* K2MgC2O6 [No. 166]: HSE cell volume (hexagonal axes, Z = 3) 404.6 Å³
* fcc metallic silver: EAM (force field) conventional cell volume 68.39 Å³, number of atoms in the cell 4, volume per atom 17.10 Å³
* CsNaSb2Se4 [No. 13]: r2SCAN+rVV10 unit-cell volume (16 atoms) 522.7 Å³
* Na3Hg6Sn4F23 [C2]: r²SCAN unit cell volume 1283 Å³, number of atoms in the cell 72